NaAlNpO5 (C2/c, no. 15), Mössbauer hyperfine parameters of 237Np; r2SCAN; isomer shift against NpAl2 (Np): -64 mm/s
Cs5NpS6 (C2/m), 237Np Mössbauer spectrum; r²SCAN+rVV10; isomer shift against NpAl2 (Np): -48 mm/s
Rb4AgNp3O12 (Im-3m), 237Np Mössbauer spectrum; r2SCAN; isomer shift against NpAl2 (Np): -62 mm/s
RbNpN2 (C2/m, no. 12), Mössbauer hyperfine parameters of 237Np; r2SCAN; isomer shift against NpAl2 (Np): -19 mm/s
CsNpI6 (R-3m, no. 166), Mössbauer hyperfine parameters of 237Np; r2SCAN; isomer shift against NpAl2 (Np): 0.00 mm/s
Pb2HgNpO6 (R3), 237Np Mössbauer spectrum; r2SCAN; isomer shift against NpAl2 (Np): -60 mm/s
Np2AsN2 (P-3m1, no. 164), Mössbauer hyperfine parameters of 237Np; r2SCAN; isomer shift against NpAl2 (Np): -13 mm/s
K3Y2NpTe6 (C2/m), 237Np Mössbauer spectrum; r²SCAN+rVV10; isomer shift against NpAl2 (Np): 25 mm/s
Li2SrNpCl8 (P2/m, no. 10), Mössbauer hyperfine parameters of 237Np; r2SCAN; isomer shift against NpAl2 (Np): -4 mm/s
Rb2LiNp2S6 (C2/m, no. 12), Mössbauer hyperfine parameters of 237Np; r²SCAN+rVV10; isomer shift against NpAl2 (Np): -13 mm/s